Computed values

Within r²SCAN+rVV10, V2Te in P4/nmm, no. 129 (at the lattice parameters of Ta2Te) is found to have a calculated band-gap energy of 0.00 eV. CdO in Fm-3m was studied in r²SCANh, where its calculated minimum direct energy gap equals 2.22 eV. In experiments on CdO (Fm-3m), the smallest direct gap is 2.3 eV (approximate). NaGaSbH in P63mc, no. 186 was studied in PBEsol, where its directionally averaged hole effective mass (harmonic mean) equals 0.150 m_0 and its median of the energy distribution of optical transitions equals 3.162 eV. Within r2SCAN, the (100) surface of fluorite-type copper dialuminide (terminated by 2 Al over Cu) is found to have a workfunction of 4.24 eV. RhCu2Al4 in Cmmm, no. 65 was studied in PET-OMat-S (machine-learned potential), where its volume per atom equals 14.5 Å³/atom. Within r2SCAN, LaAgZn2Al in Imm2, no. 44 is found to have a g(EF) of 0.54 per eV per atom. Hf5Sn3N in P63/mcm was studied in r2SCAN, where its Re(ε) at 633 nm equals 8.6 and its imaginary part of the relative permittivity at 633 nm equals 19. TaNbMo4 in Cmmm, no. 65 was studied in r2SCAN, where its worst-axis ρ0λ equals 10.6 ×10⁻¹⁶ Ω m². Within r²SCAN+rVV10, tetragonal TlInTe2(100) with a SiO2(101) [I-42d] overlayer is found to have a minimum interfacial distance of 2.34 Å. A neutral Sc-on-Nb antisite (Sc_Nb) in ScNbCo2Sb2 in Pmn21, no. 31 (24-atom simulation cell) was studied in MS0 (remark: doubtful: the moment doesn't fit the electron count, so bands are partly filled on this k-mesh), where its M_tot per cell equals 1.099 μ_B and its largest atomic spin magnetic moment equals 0.242 μ_B. Within r2SCAN, BaLaAgO3 in P21/m, no. 11 (for T = 300 K) is found to have a 50% quantile of the κL-weighted phonon frequency distribution of 44 cm-1 and a 90% quantile of the κL-weighted phonon frequency distribution of 146 cm-1. Sr2Pt4CuSb3 in P-4m2, no. 115 was studied in r2SCAN, where its worst-axis ρ0λ equals 34.1 ×10⁻¹⁶ Ω m². Within PBEsol, NbNi2Si2 in I4/mmm, no. 139 is found to have a lowest zone-centre optic mode frequency (negative when imaginary) of 161.6 cm-1, a basal-plane ρe-ph at room temperature of 34.10 μΩ cm, a c-axis resistivity due to electron-phonon scattering at room temperature of 20.63 μΩ cm, an electron-phonon interaction constant lambda of 0.299 and an electron mean free path at room temperature of 5.412 nm. Sc2Sb2Se3Te3 in Pm, no. 6 (pressurized to 4 GPa) was studied in HSE06, where its calculated band-gap energy equals 0.55 eV. CsBePuSe3 in P21/m, no. 11 was studied in r²SCAN+rVV10, where its Pu-projected spin moment magnitude from a calculation with spin-orbit coupling equals 4.64 μ_B and its spin contribution to the total magnetic moment with SOC equals 4.86 μB per formula unit. Within AFQMC, Ca2SeS in R-3m is found to have a cohesive energy of 4.697 eV atom⁻¹.